DFT results

* Zr2Mg3Sc [#12]: r2SCAN lightness in the CIE L*a*b* color space 82, a* (CIELAB colour) 0.00, CIELAB b* 2, C* value in CIELAB color space 2
* Cr2U [#227]: LDA heat of formation 0.3 eV per atom
* GaIn5F8 [#82]: r2SCAN (remark: has imaginary modes) high-frequency relative permittivity 4.32, refraction index 2.08, optical anisotropy Δn 0.010, R (below E_g) 0.123, electronic dipole polarizability 35.0 Å³ per formula unit, highest polar LO phonon frequency 623 cm^-1
* P-3m1 SrMg2Bi2(0001) on P63/mmc MoTe2(0001): r2SCAN+rVV10 with HSE06 band edges valence band offset (SrMg2Bi2 relative to MoTe2) 1.50 eV, conduction band offset (SrMg2Bi2 relative to MoTe2) 0.856 eV
* V2AlC (0001) (P6_3/mmc)/Ba2SnO4 (001) (I4/mmm) interface: r2SCAN+rVV10 shortest distance across the interface 1.97 angstrom, interface dipole 3.99 eV
* CsSb2S4 [#2]: r2SCAN+rVV10 average on-site force constant of Cs 34 N/m, average on-site force constant of Sb 139 N/m, average on-site force constant of S 107 N/m
* Be3N2 (beryllium nitride) [#206]: r2SCAN number of electrons in occupied 2p states per N atom 4.3, centroid of the occupied N 2p PDOS (E_VBM = 0) -3.19 eV
* K2TeS3 (potassium thiotellurite) [#14], holes: r2SCAN + spin-orbit coupling (remark: The holes are so heavy that they may hop rather than move in bands, which the calculation assumes) thermopower at 600 K for a doping level of 1e+18 cm⁻³ 790 μV/K, thermopower at 600 K for a doping level of 1e+19 cm⁻³ 592 μV/K, thermopower at 600 K for a doping level of 1e+20 cm⁻³ 393 μV/K, thermopower at 600 K for a doping level of 1e+21 cm⁻³ 194 μV/K
* InAsSb (Sb fraction 0.3125)/GaAsSb (Sb fraction 0.8125), coherently strained to (001)-oriented GaSb: HSE06 + spin-orbit coupling calculated energy gap of GaAs0.1875Sb0.8125 0.371 eV
* NaGaO2 (sodium gallate) [#166]: r2SCAN ρ 5.08 g/cm³, decomposition energy (negative if stable) 16 meV per atom, atomization energy per atom 4.44 eV per atom [experiment: NaGaO2 (β-NaFeO2 type, Pna21): density 3.91 g/cm³]
* GdLiO2 [#62]: r2SCAN average vibrational frequency of the lithium atoms 410 cm^-1, average vibrational frequency of the gadolinium atoms 137 cm^-1, average vibrational frequency of the oxygen atoms 375 cm^-1
* Ni3Sc5 [#193]: r2SCAN plasma frequency 2.59 eV, r.m.s. Fermi speed 2.17 ×10⁵ m/s, product of resistivity and mean free path 16.8 ×10⁻¹⁶ Ω m², minimum plasma frequency 2.22 eV, max. plasma freq. 3.21 eV, product of bulk resistivity and mean free path (ρ_0λ) along the optimal axis 11.2 ×10⁻¹⁶ Ω m²
* Ti4C3 [#12]: rVV10 N(E) within ~0.2 eV of E_F 0.419 states/eV per atom
* MoNbGeAs3 [#8]: r2SCAN average volume per atom 18 Å^3/atom
* Au2Pd8Rh [#12]: r2SCAN + spin-orbit coupling Au orbital moment for magnetization along the b axis 0.041 μ_B
* Ca2RhIr3Ge4 [P-4m2]: r2SCAN spectral width of the indefinite-permittivity range 0.00 eV, average imaginary part of the interband relative permittivity (800–2500 nm) 41
* CoGdKO3 [#63]: r2SCAN+U depth of the other spin channel's band edge below the valence band maximum 0.56 eV, CBM offset between the two spin channels 1.17 eV
* FeCoPt2 [Cmmm], Ru substituting for Fe, 1 in 8: PBEsol substitutional energy 0.8 eV
* HgCu3Te4 [#215]: SevenNet-l3i5 (machine-learned potential) longitudinal wave speed c_L in a polycrystal 2.952 km s⁻¹, isotropic aggregate V_S 1.270 km s⁻¹, elastic Debye temperature θ_D 146.5 K
* BaVO(H2PO4)(PO4)·H2O [#14]: r2SCAN+U distance to the convex hull 0.0 meV per atom, ρ 3.54 g/cm³
* Hg2CdZnS4 [I-42m]: r2SCAN number of electrons in occupied 5d states per Hg atom 10, centroid of the occupied Hg 5d PDOS (E_VBM = 0) -6.29 eV, number of electrons in occupied 4d states per Cd atom 10, centroid of the occupied Cd 4d PDOS (E_VBM = 0) -7.94 eV, number of electrons in occupied 3d states per Zn atom 10, centroid of the occupied Zn 3d PDOS (E_VBM = 0) -6.24 eV
* H2BiSbS4 [#8]: vdW-DF3-opt1 (remark: doubtful) harmonic average of the effective mass of holes over crystal directions 0.503 m0
* GaPSeS3 [#1]: r2SCAN phonon free energy at 50 K 45 meV per atom, phonon free energy at 100 K 42 meV per atom, phonon free energy at 200 K 26 meV per atom, phonon free energy at 600 K -117 meV per atom, phonon free energy at 1000 K -330 meV per atom
* Au2Yb [#139]: r2SCAN real dielectric function ε_1(633 nm) -0.31, ε_2 at 633 nm 15